Within r²SCAN+rVV10 with HSE06 band edges, antisite indium on the aluminum sublattice in chalcopyrite InAlAs2 (in the growth environment that most promotes this defect) is found to have an E_form (EF at midgap) of 0.10 eV.

Within r²SCAN with HSE06 band edges, Cr on Zr's site in CaZrV2O8 (I-4m2) (in the growth that favours it most) is found to have an E_form (EF at midgap) of 2.68 eV.

Within r²SCAN with HSE06 band edges, B on P's site in Na3BP2 (P21/c) (site 4e at 0.45 0.06 0.73, in the growth that favours it most) is found to have an E_form (EF at midgap) of 3.31 eV.

An aluminum dopant on a zinc site in melilite-type distrontium zinc disilicate (in the growth environment that most promotes this defect) was studied in r²SCAN with HSE06 band edges, where its E_form (EF at midgap) equals -0.85 eV.

A titanium dopant on a tantalum site in Cu3TaTe4 (copper tantalum telluride) (No. 215) (in the growth environment that most promotes this defect) was studied in r²SCAN+rVV10 with HSE06 band edges, where its E_form (EF at midgap) equals -0.29 eV.

Interstitial hydrogen in In7GaP8 (No. 216) (in the growth environment that most promotes this defect) was studied in r²SCAN+rVV10 with HSE06 band edges, where its E_form (EF at midgap) equals 1.48 eV.

Within r²SCAN with HSE06 band edges, an aluminum dopant on a zirconium site in ZrTiO4 (zirconium titanate) (No. 13) (in the growth environment that most promotes this defect) is found to have an E_form (EF at midgap) of 1.60 eV.

Within r²SCAN with HSE06 band edges, antisite germanium on the zinc sublattice in clinopyroxene CaZnGe2O6 (No. 15) (in the growth environment that most promotes this defect) is found to have an E_form (EF at midgap) of -0.75 eV.

Interstitial H in Cd2P6O17 (P21/c) (in the growth that favours it most) was studied in r²SCAN with HSE06 band edges (remark: By its imaginary polar vibration the perfect crystal would distort at 0 K, and these numbers are for the undistorted form), where its E_form (EF at midgap) equals 1.03 eV.

Within r²SCAN with HSE06 band edges, C on Ta's site in B-Ta2O5 (C2/c) (in the growth that favours it most) is found to have an E_form (EF at midgap) of 2.11 eV.

Within r²SCAN with HSE06 band edges, interstitial zinc in Ca2ZnO3 (No. 36) (in the growth environment that most promotes this defect) (remark: further charges may be stable) is found to have an E_form (EF at midgap) of 1.53 eV.

A germanium vacancy in kesterite Cu2ZnGeTe4 (in the growth environment that most promotes this defect) was studied in r²SCAN+rVV10 with HSE06 band edges (remark: further charges may be stable), where its E_form (EF at midgap) equals 1.78 eV.